Simulation summary

We ran DFT-r2SCAN on tetragonal LaB2C2 [P4/mbm] and found that its unit cell volume (10 atoms) is 116.3 Å³.

When 4H-SiC [P63mc] is calculated with DFT (LDA), the unit-cell volume (Z = 4) is 81.09 Å³ and the volume per atom is 10.14 Å³.

When tetragonal Ac2MnO4 [P4_2/ncm] is calculated with r2SCAN+U, the cell volume is 441.8 Å³ and the number of formula units Z is 4.

When HfTiCu4In2 [P4/mmm] is calculated with DFT-r2SCAN, the unit-cell volume is 123.6 Å³, the number of formula units Z is 1 and the volume per atom is 15.46 Å³.

When orthorhombic TaSnS4 [Cmmm] is calculated with DFT-PBEsol, the conventional cell volume is 260.9 Å³ and the number of formula units Z is 2.

When cubic titanium(IV) oxide [Fd-3m] is calculated with DFT-PBEsol, the cell volume (Z = 16) is 579.0 Å³.

We ran DFT-r2SCAN on tetragonal CrCu3 [I4/mmm] (remark: not the ground state) and found that its conventional cell volume (Z = 4) is 199.7 Å³.

We ran DFT-r2SCAN on monoclinic Cu3Ga3Te4Se2 [C2] and found that its volume of the unit cell (48 atoms) is 1221 Å³ and its volume per atom is 25.43 Å³.

When CsCl-type SiRu is calculated with PET-OMat-S (machine-learned potential), the unit-cell volume is 25.31 Å³ and the number of formula units Z is 1.

When orthorhombic Re3B [Cmcm] is calculated with MACE-MPA-0 (machine-learned potential), the unit-cell volume (16 atoms) is 202.0 Å³.

We ran DFT-r2SCAN on orthorhombic Mg3TiAu4 [Pmmm] and found that its unit-cell volume is 277.9 Å³ and its number of atoms in the cell is 16.

We ran vdW-DF2 on tetragonal titanium(II) hydride and found that its cell volume V is 45.87 Å³, its number of formula units Z is 2 and its volume per atom is 7.645 Å³.